First-principles data

Cd2SnO4 [Pbam] by HSE06, corrected for spin-orbit coupling → calculated band-gap energy 2.08 eV
Sc7Sb2Te2 [Imm2] by r²SCAN → electric field gradient (EFG) Vzz at antimony nuclei -9.62 ×10²¹ V/m², (Vxx − Vyy)/Vzz at the Sb site 0.86, Sb quadrupolar coupling constant CQ (absolute value) 126 MHz, highest Sb NQR frequency 34.2 MHz
phenacite-type dilithium tungstate by r²SCAN → effective mass of conduction electrons within the a–b plane 36 m0, me*[001] 19 m0
tetragonal ordered Zr2Ge0.5Si0.5 [I422, no. 97] by GGA-PBEsol (remark: without LO-TO splitting) → highest optical phonon frequency at Γ 326 cm^-1